Calculated properties

Ca2Ni5Sb3 [Cmc2_1, #36] was studied in DFT-r2SCAN, where its average net Bader charge per Ca atom equals 1.36 e, its average net Bader charge per Ni atom equals -0.28 e and its average net Bader charge per Sb atom equals -0.44 e.
MnAlF5 [C2/c, #15] was studied in r²SCAN+U, where its average net Bader charge per Mn atom equals 1.69 e, its average net Bader charge per Al atom equals 2.65 e and its average net Bader charge per F atom equals -0.87 e.
NaTl2VBr6 [R-3, #148] was studied in r²SCAN+U+rVV10, where its average net Bader charge per Na atom equals 0.87 e, its average net Bader charge per Tl atom equals 0.73 e, its average net Bader charge per V atom equals 1.65 e and its average net Bader charge per Br atom equals -0.66 e.
YMnNi4 [Cmmm, #65] was studied in DFT-r2SCAN, where its average net Bader charge per Y atom equals 1.71 e, its average net Bader charge per Mn atom equals 0.35 e and its average net Bader charge per Ni atom equals -0.52 e.
Within r²SCAN+U, Ra2Ce2O5 [Pbam, #55] is found to have an average net Bader charge per Ra atom of 1.54 e, an average net Bader charge per Ce atom of 2.00 e and an average net Bader charge per O atom of -1.42 e.
Within r²SCAN+rVV10, CeYSe2 [R-3m] is found to have an average net Bader charge per Ce atom of 1.43 e, an average net Bader charge per Y atom of 1.74 e and an average net Bader charge per Se atom of -1.59 e.
Ni4Pt4Cu [I4/mmm, #139] was studied in DFT-r2SCAN, where its average net Bader charge per Ni atom equals 0.30 e, its average net Bader charge per Pt atom equals -0.39 e and its average net Bader charge per Cu atom equals 0.36 e.
rubidium bismuth double molybdate (RbBiMo2O8) [P2_1/c, #14] was studied in DFT-r2SCAN, where its average net Bader charge per Rb atom equals 0.90 e, its average net Bader charge per Bi atom equals 2.12 e, its average net Bader charge per Mo atom equals 2.73 e and its average net Bader charge per O atom equals -1.06 e.
Within DFT-r2SCAN, Rb2PbU3O12 [R-3m] is found to have an average net Bader charge per Rb atom of 0.94 e, an average net Bader charge per Pb atom of 2.21 e, an average net Bader charge per U atom of 3.03 e and an average net Bader charge per O atom of -1.10 e.
Within DFT-r2SCAN, RbNaO [P4/nmm, #129] is found to have an average net Bader charge per Rb atom of 0.76 e, an average net Bader charge per Na atom of 0.82 e and an average net Bader charge per O atom of -1.58 e.
Within r²SCAN+rVV10, C10H12ClNO [P-1, #2] is found to have an average net Bader charge per C atom of 0.18 e, an average net Bader charge per H atom of 0.09 e, an average net Bader charge per O atom of -1.26 e, an average net Bader charge per N atom of -1.35 e and an average net Bader charge per Cl atom of -0.28 e.
BaAu3Ga4 [P4/mmm, #123] was studied in DFT-r2SCAN, where its average net Bader charge per Ba atom equals 1.33 e, its average net Bader charge per Au atom equals -1.03 e and its average net Bader charge per Ga atom equals 0.44 e.
perovskite SrHfS3 [Pnma] was studied in DFT-r2SCAN, where its average net Bader charge per Sr atom equals 1.57 e, its average net Bader charge per Hf atom equals 2.27 e and its average net Bader charge per S atom equals -1.28 e.
Within DFT-r2SCAN, Au2InAl2 [P6_3/mmc, #194] is found to have an average net Bader charge per Au atom of -2.19 e, an average net Bader charge per In atom of 0.69 e and an average net Bader charge per Al atom of 1.85 e.
SrSnGe2S6 [C2/c, #15] was studied in r²SCAN+rVV10, where its average net Bader charge per Sr atom equals 1.54 e, its average net Bader charge per Sn atom equals 1.14 e, its average net Bader charge per Ge atom equals 1.43 e and its average net Bader charge per S atom equals -0.92 e.
Within r²SCAN+U, V3O5F3 [Cc, #9] is found to have an average net Bader charge per V atom of 2.31 e, an average net Bader charge per O atom of -0.96 e and an average net Bader charge per F atom of -0.70 e.
Ag2GaAlO4 [P-3m1] was studied in DFT-r2SCAN, where its average net Bader charge per Ag atom equals 0.52 e, its average net Bader charge per Ga atom equals 1.99 e, its average net Bader charge per Al atom equals 2.58 e and its average net Bader charge per O atom equals -1.40 e.
Ca2YAgTe4 [P2/m, #10] was studied in r²SCAN+rVV10, where its average net Bader charge per Ag atom equals 0.31 e, its average net Bader charge per Ca atom equals 1.46 e, its average net Bader charge per Y atom equals 1.88 e and its average net Bader charge per Te atom equals -1.28 e.
Cu2InCrO4 [P-3m1, #164] was studied in r²SCAN+U, where its average net Bader charge per Cu atom equals 0.59 e, its average net Bader charge per In atom equals 1.95 e, its average net Bader charge per Cr atom equals 1.86 e and its average net Bader charge per O atom equals -1.25 e.
Bi3SbSe6 [P21/m] was studied in r²SCAN+rVV10, where its average net Bader charge per Bi atom equals 1.13 e, its average net Bader charge per Sb atom equals 1.01 e and its average net Bader charge per Se atom equals -0.73 e.
Within DFT-r2SCAN, MgAg6Ga4 [P-6m2, #187] is found to have an average net Bader charge per Mg atom of 1.55 e, an average net Bader charge per Ag atom of -0.30 e and an average net Bader charge per Ga atom of 0.06 e.
Within DFT-r2SCAN, Cs2K3NpO6 [C2/m, #12] is found to have an average net Bader charge per Cs atom of 0.82 e, an average net Bader charge per K atom of 0.84 e, an average net Bader charge per Np atom of 2.85 e and an average net Bader charge per O atom of -1.17 e.
SrMgAg2Sn2 [P-3m1] was studied in DFT-r2SCAN, where its average net Bader charge per Sr atom equals 1.38 e, its average net Bader charge per Mg atom equals 1.58 e, its average net Bader charge per Ag atom equals -0.81 e and its average net Bader charge per Sn atom equals -0.67 e.
Y3Pd2Al9 [Immm, #71] was studied in DFT-r2SCAN, where its average net Bader charge per Y atom equals 1.55 e, its average net Bader charge per Pd atom equals -2.38 e and its average net Bader charge per Al atom equals 0.01 e.